{"formula": "Ga2TeSe", "sg": "R3m", "case": "atomically thin sheet, layer number N = 1", "xc": "PBE+D3(BJ)", "cleavage energy E_cl [J/m²]": 0.3}
{"formula": "Ga3Te2Se", "sg": "Cm", "case": "atomically thin sheet, layer number N = 1", "xc": "PET-MAD-S 1.6+D3(BJ) (machine-learned potential)", "cleavage energy E_cl [J/m²]": 0.3}
{"formula": "magnesium zinc iodide (MgZnI4)", "sg": "P2/m", "case": "atomically thin sheet, layer number N = 1", "xc": "PET-OMAD-S+D3(BJ) (machine-learned potential)", "cleavage energy E_cl [J/m²]": 0.4}
{"formula": "In2SbI", "sg": "P63mc", "case": "sheet, 1 layer", "xc": "r2SCAN+D3(BJ)", "cleavage energy E_cl [J/m²]": 0.2}
{"formula": "alpha-SnO", "sg": "P4/nmm", "case": "atomically thin sheet, 4 layers thick", "xc": "PBE+D3(BJ)", "cleavage energy E_cl [J/m²]": 0.6}
{"formula": "4H-SnS2", "sg": "P63mc", "case": "atomically thin sheet, layer number N = 1", "xc": "MACE-MPA-0+D3(BJ) (machine-learned potential)", "cleavage energy E_cl [J/m²]": 0.4}
{"formula": "niobium tungsten selenide (NbWSe4)", "sg": "Pmmn", "case": "atomically thin sheet, layer number N = 1", "xc": "PBE+D3(BJ)", "cleavage energy E_cl [J/m²]": 0.6}
{"formula": "NbAlN2Br2", "sg": "Pm", "case": "atomically thin sheet, layer number N = 1", "xc": "PBE+D3(BJ)", "cleavage energy E_cl [J/m²]": 0.4}
{"formula": "As", "sg": "Cmce", "case": "atomically thin sheet, 2 layers thick", "xc": "DFT (LDA)", "cleavage energy E_cl [J/m²]": 0.5}
{"formula": "GeAsSe", "sg": "Pnna", "case": "sheet, 2 layers", "xc": "PET-OMAD-S+D3(BJ) (machine-learned potential)", "cleavage energy E_cl [J/m²]": 0.6}
{"formula": "rhombohedral MoS2", "case": "atomically thin sheet, 3 layers thick", "xc": "PBE+D3(BJ)", "cleavage energy E_cl [J/m²]": 0.6}
{"formula": "BN", "sg": "P-6m2", "case": "sheet, 2 layers", "xc": "DFT (LDA)", "cleavage energy E_cl [J/m²]": 0.2}
{"formula": "HfSTe", "sg": "P3m1", "case": "atomically thin sheet, layer number N = 1", "xc": "PBE+D3(BJ)", "cleavage energy E_cl [J/m²]": 0.4}
{"formula": "vanadium nickel telluride (VNi3Te8)", "sg": "C2/m", "case": "atomically thin sheet, layer number N = 1", "xc": "rVV10", "cleavage energy E_cl [J/m²]": 0.6}
{"formula": "brucite (MgH2O2)", "case": "atomically thin sheet, 5 layers thick", "xc": "PBEsol+D3", "cleavage energy E_cl [J/m²]": 1.1}
{"formula": "PdTa2S2Se4", "sg": "Cm", "case": "sheet, 1 layer", "xc": "PBE+D3(BJ)", "cleavage energy E_cl [J/m²]": 0.5}
{"formula": "Pt3S2Se4", "sg": "C2/m", "case": "atomically thin sheet, 2 layers thick", "xc": "PBE+D3(BJ)", "cleavage energy E_cl [J/m²]": 0.7}
{"formula": "Cd2AsI", "sg": "P3m1", "case": "atomically thin sheet, 2 layers thick", "xc": "PET-OMAD-S+D3(BJ) (machine-learned potential)", "cleavage energy E_cl [J/m²]": 0.4}
{"formula": "NbWMoS6", "sg": "Cm", "case": "sheet, 1 layer", "xc": "PBE+D3(BJ)", "cleavage energy E_cl [J/m²]": 0.6}
{"formula": "SnHfS2Se2", "sg": "Pm", "case": "atomically thin sheet, 2 layers thick", "xc": "DFT (LDA)", "cleavage energy E_cl [J/m²]": 0.2}
{"formula": "InYSSe2", "sg": "R3m", "case": "atomically thin sheet, layer number N = 1", "xc": "PET-OMat-S+D3(BJ) (machine-learned potential)", "cleavage energy E_cl [J/m²]": 0.3}
{"formula": "LiSbSe2", "sg": "P4/nmm", "case": "atomically thin sheet, 2 layers thick", "xc": "MACE-MPA-0+D3(BJ) (machine-learned potential)", "cleavage energy E_cl [J/m²]": 0.6}
{"formula": "ε-InSe", "case": "atomically thin sheet, layer number N = 1", "xc": "PBE+D3(BJ)", "cleavage energy E_cl [J/m²]": 0.3}
{"formula": "GeBi2I2", "sg": "R-3m", "case": "atomically thin sheet, layer number N = 1", "xc": "DFT (LDA)", "cleavage energy E_cl [J/m²]": 0.2}
{"formula": "MoWS2Se2", "sg": "Pm", "case": "atomically thin sheet, layer number N = 1", "xc": "r2SCAN+D3(BJ)", "cleavage energy E_cl [J/m²]": 0.4}
{"formula": "SnGeS2", "sg": "Pmc21", "case": "atomically thin sheet, 3 layers thick", "xc": "DFT (LDA)", "cleavage energy E_cl [J/m²]": 0.6}
{"formula": "TiSSe", "sg": "P3m1", "case": "atomically thin sheet, layer number N = 1", "xc": "PBE+D3(BJ)", "cleavage energy E_cl [J/m²]": 0.5}
{"formula": "MoSSe", "sg": "P63mc", "case": "atomically thin sheet, layer number N = 1", "xc": "DFT (LDA)", "cleavage energy E_cl [J/m²]": 0.3}
{"formula": "lead cadmium telluride (PbCdTe2)", "sg": "R3m", "case": "atomically thin sheet, layer number N = 1", "xc": "PET-OMat-S+D3(BJ) (machine-learned potential)", "cleavage energy E_cl [J/m²]": 0.3}
{"formula": "1T-HfS2", "case": "atomically thin sheet, 2 layers thick", "xc": "SevenNet-0+D3(BJ) (machine-learned potential)", "cleavage energy E_cl [J/m²]": 0.4}
{"formula": "Pb3SnO4", "sg": "Pm", "case": "sheet, 1 layer", "xc": "PET-MAD-S 1.6+D3(BJ) (machine-learned potential)", "cleavage energy E_cl [J/m²]": 0.4}
{"formula": "rhombohedral Bi2Se3", "case": "atomically thin sheet, 2 layers thick", "xc": "r2SCAN+D3(BJ)", "cleavage energy E_cl [J/m²]": 0.3}